Simulation summary

Within SevenNet-0 (machine-learned potential), FeNi₃Al₄ (P4/mmm, #123) is found to have a conventional cell volume (8 atoms) of 95.20 Å³.